DFT results

Crystal, Symmetry, System, Theory, Bulk modulus [GPa]
ZrHfC2, P4/mmm, -, DFT (PBEsol), 246
tetragonal Li2CN2 (dilithium cyanamide), No. 139, "(001) biaxial strain, ε = +3%", DFT (PBEsol), 45
orthorhombic Li2(N3)Cl, No. 26, -, DFT (PBE), 15
sudburyite (palladium monoantimonide), -, -, DFT (PBEsol), 122